DFT-r2SCAN predicts that Mn₁₂Ta [Fmm2, orthorhombic] has a unit cell volume of 718.6 Å³ and a number of formula units Z of 4.
DFT-PBEsol predicts that Co₂FeSi₆ [P-3m1, trigonal] has a unit cell volume of 113.1 Å³ and a number of atoms in the cell of 9.
DFT-PBEsol predicts that Pd2AuTl [P4/mmm] has a unit cell volume (Z = 1) of 67.44 Å³ and a volume per atom of 16.86 Å³.
MACE-MPA-0 (machine-learned potential) predicts that Ga₂ScZr₆O₃ [C2/m, monoclinic] has a unit cell volume of 402.2 Å³, a number of formula units Z of 2 and a volume per atom of 16.76 Å³.
r2SCAN+rVV10 gives Cs₃GeI₃Br₂ [Pmm2, orthorhombic] a unit cell volume of 376.6 Å³ and a number of formula units Z of 1.
DFT-PBEsol gives Zn₃Mn [P6₃/mmc, hexagonal] a unit cell volume (Z = 2) of 105.5 Å³.
PET-OMat-S+D3(BJ) (machine-learned potential) predicts that ordered Ta₁.₅Nb₀.₅O₅ [Cm, monoclinic] has a unit cell volume (28 atoms) of 394.0 Å³.
DFT-r2SCAN predicts that ZnCuAgSiTe₄ [I-4, tetragonal] has a unit cell volume (16 atoms) of 451.4 Å³ and a volume per atom of 28.21 Å³.